Cu2GaSbS4 (Pmn21, No. 31) was studied in r2SCAN, where its unit-cell volume equals 332.2 Å³ and its number of formula units Z equals 2.
Within r²SCAN+D3(BJ), HfSnS4 (C2/m) is found to have a unit-cell volume of 275.2 Å³ and a number of formula units Z of 2.
Within PBE0, RbSbO3 (R-3, No. 148) is found to have a volume of the conventional unit cell (hexagonal axes, Z = 6) of 500.1 Å³ and a volume per atom of 16.67 Å³.
NbWMo2S8 (Pmm2, No. 25) was studied in rev-vdW-DF2, where its unit cell volume (12 atoms) equals 217.5 Å³.
NiZnGa (P42/mmc, No. 131) was studied in PBEsol, where its cell volume equals 87.58 Å³ and its number of atoms in the cell equals 6.
HfRu4Ge3 (Pmmm, No. 47) was studied in PET-MAD-S 1.6 (machine-learned potential), where its unit cell volume (Z = 1) equals 115.7 Å³.
Fe2AsSe3 (Pm) was studied in r2SCAN, where its volume of the unit cell (Z = 1) equals 98.82 Å³ and its volume per atom equals 16.47 Å³.
Within r2SCAN, AgO2 (R-3m, No. 166) is found to have a volume of the unit cell (hexagonal axes, Z = 3) of 115.9 Å³ and a volume per atom of 12.88 Å³.
Within r²SCAN+rVV10, BaBe(AsO4)F (Cc, No. 9) is found to have a volume of the conventional unit cell (32 atoms) of 418.9 Å³.
Within PET-MAD-S 1.6 (machine-learned potential), FrRbK2OBr2 (I4mm, No. 107) is found to have a conventional cell volume (14 atoms) of 506.2 Å³.
CsPbBr3 (Cmcm) was studied in PBEsol, where its unit cell volume (20 atoms) equals 744.2 Å³.
Within r²SCAN+rVV10, CH3N3O2S (P-1, No. 2) is found to have a volume of the unit cell of 218.9 Å³ and a number of atoms in the cell of 20.